DFT results

LaMgCu (space group #189); r2SCAN meta-GGA; bulk modulus B0: 50 GPa
MnGeSe4 (space group #12), spins alternating (110) planes; rVV10; calculated energy gap: 0.0 eV
W4Mo3 (space group #12); r2SCAN meta-GGA; product of resistivity and electron mean free path along the least favourable axis: 8.45 ×10⁻¹⁶ Ω m²
SnGeSe2 (space group #26); r2SCAN and r2SCAN+rVV10 (remark: signs depend on the cell's orientation); 33 component of the linear electro-optic tensor r: -8.54 pm/V; 42 component of the linear electro-optic tensor r: -1.56 pm/V; 23 component of the linear electro-optic tensor r: -1.54 pm/V; 13 component of the linear electro-optic tensor r: -0.94 pm/V; 51 component of the linear electro-optic tensor r: -0.80 pm/V
CsKFe2I8 (space group #12); r2SCAN+U+rVV10; volume: 45 Å³ per atom
MgZrAuAg (space group #216); DFT-LDA; volume: 18 Å³ per atom
B-type Y2O3; r2SCAN meta-GGA; electron Fröhlich coupling constant: 3.26; binding energy of the electron polaron: 221 meV; valence-band Fröhlich constant: 4.90; Eb (hole polaron): 339 meV; averaged LO-phonon energy ELO: 64 meV
Y2Ge3 (space group Immm), (011) surface; r2SCAN meta-GGA; surface formation energy: 0.8 J m-2